Computed values

Crystal	Symmetry	Method	Result
In2AlGaP3As	Cm	r2SCAN	unit cell volume 376.8 Å³; number of atoms in the cell 16; volume per atom 23.55 Å³
WC-type HfS	P-6m2	optB88-vdW	unit cell volume (2 atoms) 34.39 Å³
Hf2Au3Rh	P4mm	r2SCAN	unit cell volume 106.6 Å³; number of formula units Z 1
GaIn3N4	Pmn21	PET-OMAD-S (machine-learned potential)	unit cell volume (16 atoms) 230.1 Å³; volume per atom 14.38 Å³
VTiC2	P-6m2	PBEsol	unit cell volume (Z = 1) 37.21 Å³
GaGe	P63/mmc	PBE	unit cell volume (Z = 2) 81.33 Å³
BaZnAl	Imm2	r2SCAN	unit cell volume (Z = 4) 326.2 Å³
MgCu6Al	Amm2	PBEsol	unit cell volume (16 atoms) 198.1 Å³
AgInSeS	Pm	PET-OMat-S (machine-learned potential)	unit cell volume 219.2 Å³; number of atoms in the cell 8
RhPt2	Immm	PET-OMat-S (machine-learned potential)	unit cell volume 90.44 Å³; number of formula units Z 2
K3Ga3As4	Pnna	r2SCAN+rVV10	unit cell volume 1044 Å³; number of atoms in the cell 40
Ag2CdO4	I41/a	r2SCAN	unit cell volume (28 atoms) 346.2 Å³